Ta2CrB2 in P4/mbm was studied in r2SCAN meta-GGA, where its unit cell volume (Z = 2) equals 112.7 Å³.
Within r2SCAN meta-GGA, AcAgSO6 in P312 is found to have a unit cell volume (Z = 1) of 118.9 Å³.
CdZnS2 in R3m was studied in r2SCAN meta-GGA, where its unit-cell volume (hexagonal axes, 12 atoms) equals 268.7 Å³ and its volume per atom equals 22.39 Å³.
Co3Zn2O8 in P63mc was studied in r2SCAN meta-GGA, where its conventional cell volume (26 atoms) equals 254.9 Å³.